{"formula": "Ga3Al5N7P", "sg": "P3m1", "xc": "vdW-DF2", "cell volume V [Å³]": 201.5, "number of formula units Z": 1}
{"formula": "α-MnAs", "sg": "P63/mmc", "xc": "GGA-PBE", "cell volume V [Å³]": 64.31, "number of atoms in the cell": 4}